r2SCAN+U+rVV10 gives Co2ClF3 in C2/m an E_hull of 90 meV/atom and a ρ_calc of 3.77 g/cc. r2SCAN predicts that PdCu4Al5 in P4/mmm has an interband part of Im ε(ω) at a photon energy of 0.5 eV of 53, an interband part of Im ε(ω) at a photon energy of 0.75 eV of 55, an interband part of Im ε(ω) at a photon energy of 1 eV of 37, an interband part of Im ε(ω) at a photon energy of 1.25 eV of 36, an interband part of Im ε(ω) at a photon energy of 1.5 eV of 34 and an interband part of Im ε(ω) at a photon energy of 2 eV of 28. r2SCAN gives Pd6AuH3 in P1 a CIE L* of 82, a CIELAB a* of 0.00, a CIELAB b* (+ yellow, − blue) of 4 and a C*_ab of 4. r2SCAN gives YScMgCo in P4mm a maximum ρλ over the transport axes of 50.3 ×10⁻¹⁶ Ω m² and a current spin polarization of 87 %. r2SCAN+U predicts that AgPbPuO5 in C2/c has an average Bader volume per Ag atom of 20.6 Å3, an average Bader volume per Pb atom of 23.6 Å3, an average Bader volume per Pu atom of 13.3 Å3 and an average Bader volume per O atom of 14.8 Å3. r2SCAN+rVV10 gives trigonal HfTe2(0001) on a monoclinic Bi2In4S9(101) substrate a shortest interatomic distance across the interface of 3.36 angstrom and an interface dipole of -0.23 eV. r2SCAN+rVV10 with HSE06 band edges gives a film of rhombohedral RbLuO2(0001) on hexagonal ZnO(0001)B, fit 2 a hole barrier from RbLuO2 into ZnO of 2.00 eV and an electron barrier from ZnO into RbLuO2 of 4.65 eV. r2SCAN+rVV10 with HSE06 band edges predicts that Fm-3m TaN(100) on F-43m AlSb(100) (remark: this method failed a lab check: a barrier's change between two metals on one substrate) has a φ_Bn of 1.16 eV and a φ_Bp of 0.39 eV. r2SCAN + spin-orbit coupling gives electron carriers in BaLa2TiN4 in Cmcm an absolute Seebeck coefficient S(T = 300 K) at doping level N = 1e+18 cm⁻³ of -465 μV K⁻¹, an absolute Seebeck coefficient S(T = 300 K) at doping level N = 1e+19 cm⁻³ of -277 μV K⁻¹, an absolute Seebeck coefficient S(T = 300 K) at doping level N = 1e+20 cm⁻³ of -134 μV K⁻¹ and an absolute Seebeck coefficient S(T = 300 K) at doping level N = 1e+21 cm⁻³ of -37 μV K⁻¹. vdW-DF-cx gives Ti2Nb3Mo4 in P-3m1 a magnetization M of 0.00 μ_B/atom. HSE06 + spin-orbit coupling predicts that TiP-type HfAs in P63/mmc has an undoped a-axis Seebeck coefficient at 300 K of -18 μV K⁻¹, an undoped a-axis Seebeck coefficient at 600 K of -23 μV K⁻¹, an undoped a-axis Seebeck coefficient at 900 K of -22 μV K⁻¹, a S_c (undoped, 300 K) of -35 μV K⁻¹, a S_c (undoped, 600 K) of -50 μV K⁻¹ and a S_c (undoped, 900 K) of -58 μV K⁻¹. LAK predicts that MgHfPtZn in F-43m (under an applied pressure of 10 GPa) has a density of states N(E) averaged over approximately E_F ± 0.2 eV of 0.375 states/eV per atom and an average electron speed at the Fermi level of 4.424 10⁵ m/s.